Computed values

We ran r2SCAN+rVV10 on cubic NdZn(110)/rhombohedral Mo3Te4(01-12) and found that its work of interfacial separation is 1.56 J m⁻², its minimum interfacial distance is 2.64 Å and its contact potential difference Φ(NdZn) − Φ(Mo3Te4) is -1.72 eV.
We ran r2SCAN+rVV10 on rhombohedral Bi3Se4(0001)/hexagonal Ho(0001) and found that its work of interfacial separation is 2.99 J m⁻², its minimum interfacial distance is 2.72 Å and its contact potential difference Φ(Bi3Se4) − Φ(Ho) is 1.58 eV.
When P-6m2 TaN(10-10) on P-62m SrAs(10-10) is calculated with r2SCAN+rVV10 (remark: this method failed a lab check: work of separation), the work of interfacial separation is 1.24 J m⁻².
We ran r2SCAN+rVV10 on P63/mmc Re(0001) on P212121 BaGeO3(001) (remark: this method failed a lab check: work of separation) and found that its work of interfacial separation is 0.973 J m⁻².